Calculated properties

r2SCAN predicts that CaScZr2N4 (Imma) has a volume-specific absorption cross-section σ_abs/V of a small sphere in H₂O (400–700 nm) of 4.3 μm²/μm³ and a volume-specific absorption cross-section σ_abs/V of a small sphere in H₂O (700–1350 nm) of 30 μm²/μm³.
r2SCAN predicts that Mg3PdZn (C2/m) has a volume-specific absorption cross-section σ_abs/V of a small sphere in H₂O (400–700 nm) of 13 μm²/μm³ and a volume-specific absorption cross-section σ_abs/V of a small sphere in H₂O (700–1350 nm) of 3.4 μm²/μm³.
r2SCAN gives Sc2Ag4Zn3 (Fmmm) a volume-specific absorption cross-section σ_abs/V of a small sphere in H₂O (400–700 nm) of 23 μm²/μm³ and a volume-specific absorption cross-section σ_abs/V of a small sphere in H₂O (700–1350 nm) of 5.6 μm²/μm³.
r2SCAN gives Ti4C3As (P63/mmc) a volume-specific absorption cross-section σ_abs/V of a small sphere in H₂O (400–700 nm) of 14 μm²/μm³ and a volume-specific absorption cross-section σ_abs/V of a small sphere in H₂O (700–1350 nm) of 5.8 μm²/μm³.
r2SCAN predicts that YRuSb2 (P4/nmm) has a volume-specific absorption cross-section σ_abs/V of a small sphere in H₂O (400–700 nm) of 19 μm²/μm³ and a volume-specific absorption cross-section σ_abs/V of a small sphere in H₂O (700–1350 nm) of 6.0 μm²/μm³.
r2SCAN gives Mn3Ni4Zn (R-3m) a volume-specific absorption cross-section σ_abs/V of a small sphere in H₂O (400–700 nm) of 20 μm²/μm³ and a volume-specific absorption cross-section σ_abs/V of a small sphere in H₂O (700–1350 nm) of 7.1 μm²/μm³.
r2SCAN predicts that Ba3Sn5 (Cmcm) has a volume-specific absorption cross-section σ_abs/V of a small sphere in H₂O (400–700 nm) of 14 μm²/μm³ and a volume-specific absorption cross-section σ_abs/V of a small sphere in H₂O (700–1350 nm) of 5.3 μm²/μm³.
r2SCAN gives RhGa3 (P42/mnm) a volume-specific absorption cross-section σ_abs/V of a small sphere in H₂O (400–700 nm) of 9.3 μm²/μm³ and a volume-specific absorption cross-section σ_abs/V of a small sphere in H₂O (700–1350 nm) of 4.6 μm²/μm³.
r2SCAN gives YbCuBi (P63/mmc) a volume-specific absorption cross-section σ_abs/V of a small sphere in H₂O (400–700 nm) of 13 μm²/μm³ and a volume-specific absorption cross-section σ_abs/V of a small sphere in H₂O (700–1350 nm) of 4.0 μm²/μm³.
r2SCAN predicts that Sc2ZrAlN (P4/mmm) has a volume-specific absorption cross-section σ_abs/V of a small sphere in H₂O (400–700 nm) of 12 μm²/μm³ and a volume-specific absorption cross-section σ_abs/V of a small sphere in H₂O (700–1350 nm) of 3.8 μm²/μm³.
r2SCAN predicts that Sc2RhZn16 (R3m) has a volume-specific absorption cross-section σ_abs/V of a small sphere in H₂O (400–700 nm) of 13 μm²/μm³ and a volume-specific absorption cross-section σ_abs/V of a small sphere in H₂O (700–1350 nm) of 4.8 μm²/μm³.
r2SCAN predicts that Nb7W (I4/mmm) has a volume-specific absorption cross-section σ_abs/V of a small sphere in H₂O (400–700 nm) of 12 μm²/μm³ and a volume-specific absorption cross-section σ_abs/V of a small sphere in H₂O (700–1350 nm) of 4.8 μm²/μm³.
r2SCAN predicts that Ti5Co2 (C2/c) has a volume-specific absorption cross-section σ_abs/V of a small sphere in H₂O (400–700 nm) of 9.9 μm²/μm³ and a volume-specific absorption cross-section σ_abs/V of a small sphere in H₂O (700–1350 nm) of 3.7 μm²/μm³.
r2SCAN predicts that Y2Cu4GeSi3 (P-4m2) has a volume-specific absorption cross-section σ_abs/V of a small sphere in H₂O (400–700 nm) of 14 μm²/μm³ and a volume-specific absorption cross-section σ_abs/V of a small sphere in H₂O (700–1350 nm) of 7.2 μm²/μm³.
r2SCAN predicts that Ca2Ag3In2 (C2/m) has a volume-specific absorption cross-section σ_abs/V of a small sphere in H₂O (400–700 nm) of 28 μm²/μm³ and a volume-specific absorption cross-section σ_abs/V of a small sphere in H₂O (700–1350 nm) of 3.5 μm²/μm³.
r2SCAN gives NiPt2 (P-3m1) a volume-specific absorption cross-section σ_abs/V of a small sphere in H₂O (400–700 nm) of 12 μm²/μm³ and a volume-specific absorption cross-section σ_abs/V of a small sphere in H₂O (700–1350 nm) of 2.5 μm²/μm³.
r2SCAN predicts that Sc2MgAu4Zn (R-3m) has a volume-specific absorption cross-section σ_abs/V of a small sphere in H₂O (400–700 nm) of 30 μm²/μm³ and a volume-specific absorption cross-section σ_abs/V of a small sphere in H₂O (700–1350 nm) of 2.6 μm²/μm³.
r2SCAN predicts that Sc3Ir2Si4 (C2/m) has a volume-specific absorption cross-section σ_abs/V of a small sphere in H₂O (400–700 nm) of 14 μm²/μm³ and a volume-specific absorption cross-section σ_abs/V of a small sphere in H₂O (700–1350 nm) of 5.7 μm²/μm³.
r2SCAN gives NiAuBi3 (C2/m) a volume-specific absorption cross-section σ_abs/V of a small sphere in H₂O (400–700 nm) of 12 μm²/μm³ and a volume-specific absorption cross-section σ_abs/V of a small sphere in H₂O (700–1350 nm) of 3.8 μm²/μm³.
r2SCAN gives Cd3In (Pm-3m) a volume-specific absorption cross-section σ_abs/V of a small sphere in H₂O (400–700 nm) of 4.3 μm²/μm³ and a volume-specific absorption cross-section σ_abs/V of a small sphere in H₂O (700–1350 nm) of 0.97 μm²/μm³.
r2SCAN gives LaYCuSi3 (Fmmm) a volume-specific absorption cross-section σ_abs/V of a small sphere in H₂O (400–700 nm) of 15 μm²/μm³ and a volume-specific absorption cross-section σ_abs/V of a small sphere in H₂O (700–1350 nm) of 4.0 μm²/μm³.
r2SCAN gives BaRhBN (P4/nmm) a volume-specific absorption cross-section σ_abs/V of a small sphere in H₂O (400–700 nm) of 23 μm²/μm³ and a volume-specific absorption cross-section σ_abs/V of a small sphere in H₂O (700–1350 nm) of 11 μm²/μm³.
r2SCAN predicts that Zr3Ni2PdZn3 (P-62m) has a volume-specific absorption cross-section σ_abs/V of a small sphere in H₂O (400–700 nm) of 13 μm²/μm³ and a volume-specific absorption cross-section σ_abs/V of a small sphere in H₂O (700–1350 nm) of 6.4 μm²/μm³.
r2SCAN predicts that LaScIn6 (P4/mmm) has a volume-specific absorption cross-section σ_abs/V of a small sphere in H₂O (400–700 nm) of 16 μm²/μm³ and a volume-specific absorption cross-section σ_abs/V of a small sphere in H₂O (700–1350 nm) of 3.4 μm²/μm³.